DFT results

compound  symmetry  functional  result
tetragonal Sc5Zr2Ta3Os10  I4/mmm  DFT (r2SCAN)  crystal density 14.43 g/cm³; signed distance to the hull of all other phases (positive above) -2 meV atom⁻¹; E_coh per atom 7.43 eV/atom; DOS(E_F) 0.23 per eV per atom
cubic ZrRuIrAl  F-43m  hybrid DFT (HSE06)  crystal density 11.15 g/cm³; ⟨d_NN⟩ 2.710 Å; a-axis length 6.259 Å; mean distance between the zirconium site and the 8 closest atoms 2.710 Å
Li2Ta2SeTe3  P3m1  DFT (PBEsol)  crystal density 8.343 g/cm³; ⟨d_NN⟩ 2.731 Å; a-axis length 3.641 Å; lattice parameter c 14.52 Å; mean distance between the tellurium site and the 6 closest atoms 2.824 Å
orthorhombic Pd4Ag2Au  Immm  DFT (r2SCAN)  crystal density 12.51 g/cm³; ⟨d_NN⟩ 2.791 Å; a-axis length 2.802 Å; lattice parameter b 4.012 Å; lattice parameter c 19.79 Å; mean distance between the gold site and the 12 closest atoms 2.829 Å